Calculated properties

crystal  space group  method  E_hull [meV/atom]  E_coh per atom [eV per atom]  total DOS at the Fermi energy [per eV per atom]  γ_band [mJ/(mol K²)]  mass per unit volume [g/cm³]
intermetallic Cu5Al  C2/m, No. 12  r2SCAN meta-GGA  8  3.97  0.28  3.96  8.04